DFT results

r2SCAN with HSE06 band edges predicts that C replacing O (C_O) in LiTaO2 in #194 (at the allowed chemical potentials that minimize its formation energy) has a formation energy (E_F = E_g/2) of 2.22 eV.

r2SCAN+rVV10 with HSE06 band edges predicts that a Te-site vacancy (V_Te) in ZnAlSbTe in #160 (at the allowed chemical potentials that minimize its formation energy) (remark: further charges may be stable) has a formation energy (E_F = E_g/2) of 2.42 eV.

r2SCAN+rVV10 with HSE06 band edges predicts that a S-site vacancy (V_S) in BiIn2GaS6 in #11 (2e position (0.01, 0.25, 0.78), grown under conditions most conducive to this defect) (remark: further charges may be stable) has a formation energy (E_F = E_g/2) of 1.14 eV.

r2SCAN+rVV10 with HSE06 band edges gives interstitial Se in ScPSe3S in P-1 (in the growth that favours it most) (remark: further charges may be stable) a formation energy (E_F = E_g/2) of 1.30 eV.